First-principles data

formula & space group & theory & conventional cell volume [Å³] & number of atoms in the cell \\
\hline
NaMn₂O₃ & Immm, No. 71 & DFT (r2SCAN) & 126.1 & 12 \\